Simulation summary

Within r2SCAN+rVV10, rhombohedral CuAlO2(01-12) with an orthorhombic Ni3B(010) overlayer (remark: this method failed a lab check: work of separation) is found to have a work of separation of 1.76 J/m².